Pb3Zn3S2Se4 (No. 8); MACE-MPA-0 (machine-learned potential); incompressibility 30 GPa
LaMg2Ag (No. 63); r2SCAN; incompressibility 48 GPa
ScAl3Mo4O12 (No. 148); r2SCAN+U; incompressibility 214 GPa
CuGaAlPN4 (No. 82); r2SCAN; incompressibility 215 GPa
VMnIn (No. 107); PBEsol; incompressibility 168 GPa
Ba2Al2O5 (No. 123); SevenNet-0 (machine-learned potential); incompressibility 127 GPa
FeNiAs (No. 6); r2SCAN; incompressibility 140 GPa
AgPbBi (C2/m); PBEsol; incompressibility 60 GPa
YRhGe3 (No. 107); r2SCAN; incompressibility 110 GPa
BiFeSbO6 (No. 147); r2SCAN+U; incompressibility 157 GPa
Ga5AlPSb5 (No. 156); PBEsol; incompressibility 55 GPa
MgPd4Pt (No. 65); r2SCAN; incompressibility 171 GPa
Ag3GeSe2S2 (No. 5); r2SCAN; incompressibility 57 GPa
La2InGa3Al4 (Amm2); MACE-MPA-0 (machine-learned potential); incompressibility 68 GPa
Sn3Te (No. 123); r2SCAN+rVV10; incompressibility 52 GPa
YAlSi (Cmcm); r2SCAN; incompressibility 94 GPa